We ran HSE06 on Ni3SnN (Pm-3m) (+3% biaxial strain in the (111) plane, other dimensions held) and found that its lowest zone-center optical phonon frequency (negative if imaginary) is 45.30 cm-1.
When tetragonal LaCo4Ge6 (I-42m) is calculated with r2SCAN, the unscreened Drude plasma frequency ħω_p is 2.50 eV, the minimum unscreened plasma energy over polarizations is 1.34 eV, the position of the lowest plasmon resonance is 16.84 eV, the solar absorptance at zero transmittance is 50 %, the visible light transmittance of a 10 nm film is 18 % and the width of the hyperbolic frequency range is 0.00 eV.
When monoclinic HgCdO2 (C2/m) (at a temperature of 600 K) is calculated with r2SCAN, the cubic anharmonic force as a percentage of the harmonic force at classical thermal displacements is 27, the percent 4-phonon contribution to τ⁻¹ of heat-carrying phonons is 14 and the off-diagonal contribution to lattice thermal conductivity in percent is 4.
We ran r2SCAN+rVV10 on the rock salt EuS (110) surface (terminated by EuS over EuS) and found that its Eu magnetic moment (topmost sites, within atomic spheres) is 6.84 μ_B.
We ran r2SCAN+rVV10 on cubic CoAl(111) deposited on rhombohedral KSmS2(0001), fit 4 and found that its shortest nearest-neighbour distance across the interface is 3.36 Å and its interfacial dipole energy is 2.24 eV.
When alpha-As2Te3 is calculated with vdW-DF2, the elastic stiffness coefficient c11 is 23.6 GPa, the elastic stiffness coefficient c12 is 7.1 GPa and the elastic stiffness coefficient c13 is 6.7 GPa.
We ran r2SCAN on orthorhombic Pd5Pt2Zn (Pbam) and found that its average imaginary part of the interband relative permittivity (800–2500 nm) is 59.
When hexagonal HfIrSn (P-62m) is calculated with r2SCAN, the highest nuclear quadrupole resonance frequency of hafnium is 145 MHz, the principal EFG component Vzz at the Sn site is -3.48 ×10²¹ V/m² and the η of the EFG at Sn is 0.25.
We ran r2SCAN on tetragonal Sr2Ni4SbAs3 (P-4m2) and found that its CIELAB lightness is 69, its a* coordinate in CIELAB color space is 6, its color parameter b* is 15 and its CIELAB chroma C* is 16.
When monoclinic Hf3Ni3PdAs4 (Pm) is calculated with r2SCAN (remark: metallic, and in good metals electrons carry most of the heat), the B/G is 2.18, the P-wave velocity VP is 4.75 km/s, the speed of sound (transverse waves) is 2.53 km/s, the Debye sound velocity vD is 2.83 km/s, the ΘD is 332 K and the κL,min is 0.85 W/mK.
When tetragonal LaNbO4 (uniaxially strained by -1.5% along [001]) is calculated with r2SCAN, the strain averaged over the two transverse directions is 0.350 %.
We ran HSE06 on Ge on Si's site next to O on C's site in 4H-SiC (P63mc) and found that its association energy for Ge_Si^{×} + O_C^{••} → (Ge_Si-O_C)^{••} (positive means attraction) is 0.11 eV, its association energy for Ge_Si^{×} + O_C^{•} → (Ge_Si-O_C)^{•} (positive means attraction) is 0.38 eV and its association energy for Ge_Si^{×} + O_C^{×} → (Ge_Si-O_C)^{×} (positive means attraction) is 0.52 eV.
When monoclinic KGeVS3 (P21/m) is calculated with r2SCAN, the nearest-neighbour bond length d(Ge–S) is 2.29 Å, the nearest-neighbour bond length d(V–S) is 2.32 Å and the nearest-neighbour bond length d(K–S) is 3.15 Å.
When unstrained Sn (tetragonal, I41/amd) is measured, a = 5.832, c = 3.182 Å (powder, 298 K, X-ray diffraction). When unstrained Sn (white tin (β, body-centred tetragonal), I41/amd) is measured, the density is 7.3 g/cm³. When beta-Sn (I41/amd) (uniaxially strained by +1.5% along [110]) is calculated with r2SCAN, the cell parameter a is 5.892 Å, the lattice parameter c is 3.196 Å, the D_calc is 7.108 g/cm3, the average nearest-neighbor distance is 3.053 Å, the smallest first-neighbour distance of tin is 3.053 Å and the distance from tin to the furthest atom in its first coordination sphere is 3.196 Å.
We ran HSE06 + SOC on LuRh3C (Pm-3m) and found that its ratio of electrical conductivity to relaxation time at room temperature without doping is 42 ×10¹⁸ per Ω m s, its ratio of electrical conductivity to relaxation time at 600 K without doping is 45 ×10¹⁸ per Ω m s and its ratio of electrical conductivity to relaxation time at 900 K without doping is 51 ×10¹⁸ per Ω m s.
We ran r2SCAN on tetragonal NbBe12 (I4/mmm) and found that its nearest-neighbour spacing d(Be–Be) is 2.09 Å and its nearest-neighbour bond length d(Nb–Be) is 2.58 Å.
When orthorhombic Pb3Ho2Sn3S12 (Pmc21) is calculated with r2SCAN, the average QTAIM atomic volume of Pb is 23.3 Å³, the average QTAIM atomic volume of Ho is 15.4 Å³, the average QTAIM atomic volume of Sn is 15.2 Å³ and the average QTAIM atomic volume of S is 26.2 Å³.
When V3O6(AsO4) (P-4m2) is calculated with r2SCAN+rVV10 shifted to the HSE06 gap, the long-wavelength index of refraction is 2.20, the high-frequency dielectric constant ε∞ is 4.82, the RI at 589 nm is 2.30, the optical birefringence (λ → ∞) is 0.119, the Δn(589 nm) is 0.173 and the Abbe coefficient is 15.
When trigonal Pt2SnTe3 (P-3m1) is calculated with r2SCAN+rVV10, the average volume per atom is 24.6 Å³ per atom.
When the (001) surface of La11Y5O24 (C2) (ending in LaO2 over LaYO2, LaO2, LaO2, Y2O2, LaO2, LaO2 and La2O, from the bulk band edges) is calculated with r2SCAN, the surface ionisation energy is 4.23 eV.
We ran r2SCAN+rVV10 with HSE06 band edges on fluorite-type NiSi2(110)/monoclinic Bi2In4S9(100) (remark: this method failed a lab check: a barrier's change between two metals on one substrate) and found that its electron injection barrier is -0.10 eV and its hole injection barrier is 2.40 eV.
When a neutral Ni monovacancy in orthorhombic NiGe2 (Cmce) (under nickel-rich conditions) is calculated with r2SCAN, the ΔEf without atomic relaxation is 1.40 eV and the change in net magnetic moment is 0.0 μ_B.
When Hf2VSe4Te2 (C2/m) (at 1.5 GPa) is calculated with PBEsol+DMFT, the calculated energy gap is 0.00 eV.
When rhombohedral BaCa2Mg2Sn2 (R-3m) is calculated with r2SCAN, the reflectance at 450 nm is 55 %, the reflectance at 550 nm is 51 %, the reflectance at 633 nm is 47 % and the reflectance at 650 nm is 47 %.